DFT results

Crystal  Symmetry  System  Theory  Result
Fe7O4(PO4)4  #2  -  r²SCAN+U  hole effective mass along a direction 4° from [11−1] 3.5 m0; hole effective mass along a direction 3° from [111] 26 m0
Ti4WZn3  #123  -  PBEsol  formation energy -0.18 eV/atom
InAlSe3  #36  +1.5% (010) biaxial strain  PET-OMAD-S+D3(BJ) (machine-learned potential)  ΔE vs. the undeformed cell 3.558 meV atom⁻¹; half-trace of the in-plane stress tensor (compression negative) 1.555 GPa
TlRuH2Cl8  #2  -  r²SCAN+rVV10  mean Ru spin magnetic moment including the spin polarization it induces 1 Bohr magnetons